Simulation summary

When Rb2CdF4 (space group I4/mmm) is calculated with r2SCAN, the volume of the unit cell (14 atoms) is 270.3 Å³.
When zinc-blende CdSe is calculated with PBE+D3(BJ), the cell volume (8 atoms) is 231.9 Å³ and the volume per atom is 28.99 Å³.
We ran r2SCAN+rVV10 on Y2C (space group Fd-3m) and found that its volume of the conventional unit cell (Z = 16) is 1095 Å³.
We ran r2SCAN on La2MnPt4Ga3 (space group P-4m2) and found that its conventional cell volume is 195.0 Å³ and its number of atoms in the cell is 10.
We ran HSE06 on KYIn2I6 (space group R3) and found that its volume of the conventional unit cell (hexagonal axes, 30 atoms) is 1438 Å³.
When LiAg7 (space group Fm-3m) is calculated with LDA, the unit cell volume is 503.5 Å³ and the number of formula units Z is 4.
We ran r2SCAN on CaP2O6 (space group C2/m) and found that its volume of the unit cell is 544.7 Å³, its number of atoms in the cell is 36 and its volume per atom is 15.13 Å³.
When ZrPt7 (space group Fm-3m) is calculated with r2SCAN, the unit cell volume is 507.0 Å³ and the number of formula units Z is 4.
We ran PBEsol on BaGa2Al2 (space group C2/m) and found that its cell volume (Z = 4) is 451.3 Å³.
When C13H12N2O (space group P-1) is calculated with r2SCAN+rVV10, the unit cell volume is 494.5 Å³, the number of formula units Z is 2 and the volume per atom is 8.830 Å³.
When Rb2AgAsS4 (space group P-1) is calculated with r2SCAN+rVV10, the volume of the conventional unit cell is 439.0 Å³, the number of formula units Z is 2 and the volume per atom is 27.44 Å³.
When ZnV2O6 (space group C2) is calculated with PBEsol, the conventional cell volume (Z = 2) is 234.8 Å³.
We ran r2SCAN on NiAs-type PtSn (space group P63/mmc) and found that its unit-cell volume is 80.93 Å³ and its number of formula units Z is 2.
We ran PBEsol on MgZnNF (space group P-6m2) and found that its cell volume (4 atoms) is 47.58 Å³.
We ran PBEsol on In6ZnGeN8 (space group P-42m) and found that its cell volume V is 230.7 Å³ and its number of atoms in the cell is 16.
We ran PBEsol on KF (space group Fm-3m) and found that its cell volume (8 atoms) is 149.7 Å³.
When IrPdCoNiSi2 (space group Pmm2) is calculated with vdW-DF-cx, the volume of the conventional unit cell (6 atoms) is 74.70 Å³.
We ran PET-OMat-S (machine-learned potential) on Ca2BiAs (space group P4/mmm) and found that its cell volume V is 110.8 Å³ and its number of atoms in the cell is 4.
When PO2 (space group C2) is calculated with rVV10, the unit cell volume (24 atoms) is 376.8 Å³.
When Ba2GdCu5S6 (space group C2/m) is calculated with r2SCAN, the unit cell volume (28 atoms) is 567.8 Å³ and the volume per atom is 20.28 Å³.
When SbCl5 (space group P21/c) is calculated with LDA, the conventional cell volume (48 atoms) is 1190 Å³ and the volume per atom is 24.79 Å³.
We ran PBE on AgGaO2 (space group Cmmm) and found that its unit cell volume is 244.0 Å³ and its number of formula units Z is 4.
When cubic SrCl2 is calculated with PET-MAD-S 1.6 (machine-learned potential), the cell volume (Z = 4) is 341.3 Å³ and the volume per atom is 28.44 Å³.
We ran r2SCAN on La2Cu2In (space group P4/mbm) and found that its volume of the conventional unit cell (Z = 2) is 242.7 Å³.
We ran PBEsol on In5P2As2Sb (space group C2) and found that its volume of the conventional unit cell is 563.7 Å³ and its number of atoms in the cell is 20.
We ran PET-OMat-S (machine-learned potential) on TaRu2 (space group Fd-3m) and found that its cell volume V (24 atoms) is 374.3 Å³.
We ran r2SCAN on Zr3InN (space group P4/mbm) and found that its cell volume V (10 atoms) is 183.7 Å³ and its volume per atom is 18.37 Å³.
We ran PBEsol on Ta2B (space group P-3m1) and found that its cell volume is 42.89 Å³ and its number of formula units Z is 1.
We ran MACE-MPA-0 (machine-learned potential) on zircon-type ScPO4 and found that its volume of the unit cell is 262.2 Å³, its number of formula units Z is 4 and its volume per atom is 10.93 Å³.
We ran r2SCAN+U on Cs2CrIF6 (space group I4/mmm) and found that its unit cell volume is 423.8 Å³, its number of formula units Z is 2 and its volume per atom is 21.19 Å³.
We ran PBEsol on SnH2 (space group I4/mmm) and found that its unit-cell volume (6 atoms) is 72.76 Å³ and its volume per atom is 12.13 Å³.
We ran r2SCAN on Sr3CaAu8Al4 (space group Imm2) and found that its unit cell volume is 738.7 Å³, its number of formula units Z is 2 and its volume per atom is 23.08 Å³.